First-principles data

formula & symmetry & method & volume [Å³/atom] \\
\hline
LiScTe2 & R-3m & r²SCAN+rVV10 & 26 \\